DFT results

When YIrBi (P$\bar{6}$2m, #189) is calculated with GGA-PBEsol, the unit cell volume is 196.7 Å³ and the number of atoms in the cell is 9.
When LiBiF$_6$ (R$\bar{3}$, #148) is calculated with AM05, the unit cell volume (hexagonal axes, 24 atoms) is 314.4 Å³.
When Mg2AlSbN4 (Pmn21) is calculated with GGA-PBEsol, the conventional cell volume is 201.6 Å³ and the number of formula units Z is 2.
We ran HSE on Rb$_2$TlSbBr$_6$ (Fm$\bar{3}$m, #225) and found that its volume of the unit cell (40 atoms) is 1677 Å³.
We ran r2SCAN+U on NaCuAlF$_6$ (C2/c, #15) and found that its conventional cell volume is 430.2 Å³ and its number of formula units Z is 4.
We ran GGA-PBEsol on WSiC$_2$ (P3m1, #156) and found that its unit-cell volume (Z = 1) is 46.20 Å³.
When MgHgF$_4$ (Cmmm, #65) is calculated with GGA-PBE, the conventional cell volume is 172.6 Å³ and the number of formula units Z is 2.
We ran r²SCAN on TiTaW$_2$ (F$\bar{4}$3m, #216) and found that its volume of the conventional unit cell is 261.7 Å³ and its number of formula units Z is 4.
When Pd$_2$IrTe$_4$ (R$\bar{3}$m, #166) is calculated with r2SCAN+rVV10, the cell volume (hexagonal axes) is 488.7 Å³, the number of atoms in the cell is 21 and the volume per atom is 23.27 Å³.
When CaFe$_2$Cr$_3$O$_8$ (R$\bar{3}$m, #166) is calculated with r²SCAN, the unit-cell volume (hexagonal axes, Z = 3) is 459.5 Å³ and the volume per atom is 10.94 Å³.
When BaAl$_2$HfO$_6$ (I$\bar{4}$2m, #121) is calculated with SevenNet-0 (machine-learned potential), the unit cell volume is 219.6 Å³ and the number of atoms in the cell is 20.
When HfPtPd2 (P4/mmm) is calculated with r2SCAN+rVV10, the volume of the unit cell is 62.86 Å³ and the number of atoms in the cell is 4.
When L12 LuAl$_3$ is calculated with PET-OMat-S (machine-learned potential), the unit cell volume (4 atoms) is 74.42 Å³.
When CaLa3Pd4 (Im-3m) is calculated with r²SCAN, the cell volume V (16 atoms) is 382.1 Å³.
When Pb$_2$GeSiO$_6$ (R3, #146) is calculated with r2SCAN+rVV10, the conventional cell volume (hexagonal axes) is 436.5 Å³ and the number of atoms in the cell is 30.
We ran r2SCAN+SOC on Hg$_3$Mg$_3$S$_5$Te (P3m1, #156) and found that its cell volume V (12 atoms) is 307.2 Å³.